Simulation summary

Q: What does r²SCAN give for neutral V_O in Bi₆RuO₁₂ in P1̄ (oxygen chemical potential at its upper limit)?
A: The defect formation energy is 0.61 eV.

Q: What does r2SCAN+U give for neutral v_V in Magnéli phase V₃O₅ in P2/c (4g site at (0.13, 0.49, 0.41), under V-rich conditions)?
A: The defect formation energy is 4.22 eV.

Q: What does rev-vdW-DF2 give for a neutral Al vacancy in Ti4AlSnC2 in P-6m2 (32-atom cell, from the pure elements) (remark: doubtful: it includes the strain energy of another functional's geometry)?
A: The defect formation energy is 2.95 eV.

Q: What does PET-OMat-S (machine-learned potential) give for neutral V_Se in Bi₃Te₂Se in P3̄m1 (36-atom supercell, referenced to the pure elements) (remark: doubtful: it includes the strain energy of another functional's geometry)?
A: The defect formation energy is 1.97 eV.